Q: What does r2SCAN+rVV10 give for CoFeMoO₆ (P-42₁m, No. 113)?
A: The density is 5.74 g/cm³, the energy above competing phases is 47 meV/atom and the cohesive energy is 5.42 eV/atom.

Q: What does r2SCAN meta-GGA give for AgNbS₂ (P6₃/mmc, No. 194)?
A: The magnetic moment is 0.00 μB per atom.